Calculated properties

BiSnIn₂Co in P3m1
functional: PET-OMat-S (machine-learned potential)
E_f: 0.18 eV/atom

Ga₃Ni₃Ir₃Mg₂Li in Imm2
functional: r²SCAN
E_f: -0.41 eV/atom